Computed values

When NbTiGe$_2$Si$_2$ (F222) is calculated with DFT-PBEsol, the unit cell volume is 357.1 Å³ and the number of atoms in the cell is 24. When LuYCsF$_7$ (Amm2) is calculated with DFT-r2SCAN, the unit cell volume (20 atoms) is 345.8 Å³. We ran DFT-r2SCAN on Cu$_4$Nd$_3$Ge$_4$ (Immm) and found that its unit cell volume is 412.7 Å³ and its number of formula units Z is 2. When Ga$_3$Co$_4$Hf$_2$ (C2/m) is calculated with DFT-PBEsol, the unit cell volume (Z = 2) is 244.8 Å³. When Bi4Se4IBr2Cl (Cm) is calculated with optPBE-vdW, the unit cell volume is 824.8 Å³ and the number of formula units Z is 2. We ran DFT-r2SCAN on Ga$_3$Pd$_9$Ca$_2$ (C2/c) and found that its unit cell volume is 929.0 Å³, its number of formula units Z is 4 and its volume per atom is 16.59 Å³. We ran DFT-r2SCAN on Ag$_2$KSb (Fm$\bar{3}$m) and found that its unit cell volume (Z = 4) is 377.9 Å³. When BiAlScLiO$_6$ (R3) is calculated with WC, the unit cell volume (hexagonal axes, 30 atoms) is 334.4 Å³. When X2 phase Y$_2$SiO$_5$ is calculated with r²SCAN0, the unit cell volume (64 atoms) is 848.0 Å³. When Cs$_6$OI$_4$ (R$\bar{3}$c) is calculated with DFT (LDA), the unit cell volume (hexagonal axes) is 2934 Å³ and the number of atoms in the cell is 66. When BaCrF6 (R-3m) is calculated with MACE-MPA-0 (machine-learned potential), the unit cell volume (hexagonal axes) is 365.2 Å³, the number of formula units Z is 3 and the volume per atom is 15.22 Å³. When HgMg$_3$Te$_2$Se$_2$ (Cmm2) is calculated with DFT-PBEsol, the unit cell volume is 480.9 Å³, the number of formula units Z is 2 and the volume per atom is 30.06 Å³. We ran r²SCAN+D3(BJ)+SOC on PtRbF$_6$ (R$\bar{3}$m) (remark: doubtful: the cell's symmetry or starting geometry may have kept it from a lower structure) and found that its unit cell volume (hexagonal axes) is 382.6 Å³, its number of atoms in the cell is 24 and its volume per atom is 15.94 Å³. When PbSrO$_3$ (P3m1) is calculated with MACE-MPA-0 (machine-learned potential), the unit cell volume (Z = 1) is 77.81 Å³. We ran rVV10 on AsSeBr (P2$_1$/m) and found that its unit cell volume (6 atoms) is 163.6 Å³. We ran DFT-r2SCAN on Mo$_3$Sc (P3m1) and found that its unit cell volume (12 atoms) is 210.8 Å³. When La$_4$MgCaSe$_5$S (Pm) is calculated with DFT-PBEsol, the unit cell volume is 305.2 Å³, the number of formula units Z is 1 and the volume per atom is 25.43 Å³. When WMo11 (Immm) is calculated with DFT-PBEsol, the unit cell volume is 369.3 Å³ and the number of atoms in the cell is 24. When Na3BeO3 (P21/c) is calculated with DFT-r2SCAN, the unit cell volume (Z = 4) is 318.9 Å³. We ran DFT-r2SCAN on RbSiH$_2$ (C2) and found that its unit cell volume is 387.5 Å³ and its number of atoms in the cell is 16. When C40 TaGe$_2$ is calculated with DFT-PBEsol, the unit cell volume is 142.6 Å³ and the number of formula units Z is 3. When CdAg$_2$Ni$_2$Ge (P$\bar{6}$m2) is calculated with PET-OMat-S (machine-learned potential), the unit cell volume (Z = 1) is 92.41 Å³. We ran PBE+D3(BJ) on InGaP$_2$ (P3m1) and found that its unit cell volume is 184.4 Å³ and its number of formula units Z is 2. We ran DFT-r2SCAN on HfCs$_2$F$_4$Br$_2$ (C2/m) and found that its unit cell volume is 508.9 Å³ and its number of formula units Z is 2.